## tetragonal Sn₂Au₆Sr [P4/mmm]
r2SCAN meta-GGA results
resistivity times mean free path along worst axis: 22.8 ×10⁻¹⁶ Ω m²

## cubic ZnAuCuPd [F4̄3m]
r2SCAN meta-GGA results
electrons per atom (filled shells, Pd 4d): 9.6
band centre from the Fermi level (filled shells, Pd 4d): -2.98 eV
electrons per atom (filled shells, Cu 3d): 9.8
band centre from the Fermi level (filled shells, Cu 3d): -2.53 eV
electrons per atom (filled shells, Au 5d): 9.8
band centre from the Fermi level (filled shells, Au 5d): -5.11 eV

## rhombohedral UO₂F₂ [R3̄m]
r2SCAN meta-GGA results
shear modulus: 19 GPa
Young's modulus: 48 GPa

## monoclinic Ca₂BN [C2/m]
r2SCAN meta-GGA results
net magnetic moment: 0.00 μB/atom